yttrium hafnium zirconium nitride Y3HfZr2N6 (space group C2/m, no. 12) / r2SCAN meta-GGA / N 2p electron count per atom (filled states) 4.1 / N 2p-band center vs. EF (occupied states) -4.53 eV
Cs2RbIrCl6 (space group Fm-3m) / r2SCAN+rVV10 / Cl 3p electron count per atom (filled states) 5.6 / centroid of the occupied Cl 3p PDOS (E_VBM = 0) -2.85 eV
V2Fe2Co2GaAl (space group P-4m2) / r2SCAN meta-GGA / V 3d electron count per atom (filled states) 3.9 / V 3d-band center vs. EF (occupied states) -2.51 eV / Fe 3d electron count per atom (filled states) 6.9 / Fe 3d-band center vs. EF (occupied states) -2.18 eV / Co 3d electron count per atom (filled states) 7.8 / Co 3d-band center vs. EF (occupied states) -2.63 eV
cesium nickel uranium oxide Cs2NiU3O12 (space group R-3m, no. 166) / r2SCAN+U / Cs 5p electron count per atom (filled states) 5.9 / centroid of the occupied Cs 5p PDOS (E_VBM = 0) -6.58 eV / Ni 3d electron count per atom (filled states) 7.9 / centroid of the occupied Ni 3d PDOS (E_VBM = 0) -4.04 eV / U 6d electron count per atom (filled states) 1.7 / centroid of the occupied U 6d PDOS (E_VBM = 0) -3.26 eV
plutonium niobium oxide PuNbO4 (space group C2/c, no. 15) / r2SCAN+U / Pu 6d electron count per atom (filled states) 1.1 / centroid of the occupied Pu 6d PDOS (E_VBM = 0) -5.36 eV / Pu 5f electron count per atom (filled states) 5.2 / centroid of the occupied Pu 5f PDOS (E_VBM = 0) -0.71 eV / Nb 4d electron count per atom (filled states) 2.6 / centroid of the occupied Nb 4d PDOS (E_VBM = 0) -5.82 eV
zirconium gallium germanide Zr4GaGe (space group P4/mcc, no. 124) / r2SCAN meta-GGA / Ge 4s electron count per atom (filled states) 1.3 / Ge 4s-band center vs. EF (occupied states) -8.81 eV / Ge 4p electron count per atom (filled states) 3.0 / Ge 4p-band center vs. EF (occupied states) -2.80 eV
strontium rhodium silicide SrRh3Si2 (space group P6/mmm, no. 191) / r2SCAN meta-GGA / Rh 4d electron count per atom (filled states) 8.5 / Rh 4d-band center vs. EF (occupied states) -2.80 eV / Si 3p electron count per atom (filled states) 2.7 / Si 3p-band center vs. EF (occupied states) -4.01 eV
Rb2KEuF6 (space group P21/c) / r2SCAN meta-GGA / Rb 4p electron count per atom (filled states) 6.0 / centroid of the occupied Rb 4p PDOS (E_VBM = 0) -8.72 eV / K 3p electron count per atom (filled states) 6.0 / centroid of the occupied K 3p PDOS (E_VBM = 0) -10.91 eV / Eu 5d electron count per atom (filled states) 1.0 / centroid of the occupied Eu 5d PDOS (E_VBM = 0) -3.05 eV